Calculated properties

compound & case & method & remark & result \\
\hline
amorphous Ni82La12P6 & - & r²SCAN & a learned potential made the glass & harmonic c$_V$ at 100 K 0.228 J g⁻¹ K⁻¹; harmonic c$_V$ at 150 K 0.290 J g⁻¹ K⁻¹; harmonic c$_V$ at 200 K 0.321 J g⁻¹ K⁻¹; harmonic c$_V$ at 250 K 0.338 J g⁻¹ K⁻¹; harmonic c$_V$ at room temperature 0.348 J g⁻¹ K⁻¹; harmonic c$_V$ at 400 K 0.359 J g⁻¹ K⁻¹ \\
anatase TiO$_2$ & Bi incorporated on the Ti sublattice ($\mathrm{Bi_{Ti}}$) & DD-RSH-CAM & - & (+/-) level relative to the valence band maximum 3.04 eV; (+/-) level's depth below the conduction band minimum 1.61 eV \\